Computed values

Q: What does r2SCAN+U give for MgNi4O8 (magnesium nickel oxide) in R-3m?
A: The mean free path at which the normalized cumulative κph reaches 0.5 at 300 K in r²SCAN+U BTE calculations is 76.6 nm, the 4-phonon to total scattering rate ratio τ_4ph⁻¹/τ_tot⁻¹ for heat-carrying modes (phonon BTE, r2SCAN+U, 300 K) is 2.8 % and the relative increase in r²SCAN+U κph at T = 300 K with isotope scattering switched off is 4.0 %.